First-principles data

Co3Cu2Al8 [Cmmm], (110) surface, 13.1 Å film by DFT-PBEsol → theoretical energy gap 0.00 eV
Sn₂GeSi [P2₁/m, #11] by WC → theoretical energy gap 0.00 eV
NaTbSi₂O₆ [P1̄, #2] by hybrid DFT (HSE06) (remark: 4f levels left out) → theoretical energy gap 6.06 eV
Li₂InVF₆ [P1, #1] by hybrid DFT (HSE06) → theoretical energy gap 3.26 eV
orthorhombic PbO, at 4 GPa by DD-RSH-CAM → theoretical energy gap 2.95 eV; vs experiment: PbO (massicot, Pbcm) at ambient pressure: band gap = 2.8 eV
Hf₃NiPd₂GaAl₂ [Amm2, #38] by DFT (r2SCAN) → theoretical energy gap 0.00 eV
stannite-type Ag₂ZnSnS₄ by hybrid DFT (HSE06) → theoretical energy gap 1.34 eV
Mg₁₄ZnMnO₁₆ [Pmmm, #47] by hybrid DFT (HSE06) → theoretical energy gap 3.87 eV